formula, symmetry, method, result
Bi3In5Se12, Ia-3d, r2SCAN+rVV10, volume of the conventional unit cell 4469 Å³; number of formula units Z 8
Ga4Au3Pd3Sr2, P6/mmm, r²SCAN, unit cell volume 235.7 Å³; number of atoms in the cell 12; volume per atom 19.64 Å³